Computed values

| Formula | Space group | Method | Correlation contribution to the cohesive energy [eV per atom] |
|---|---|---|---|
| tetragonal lithium aluminium oxide | I-42d, no. 122 | derived from AFQMC on cohesion (with the RPA's size correction) | 1.63 |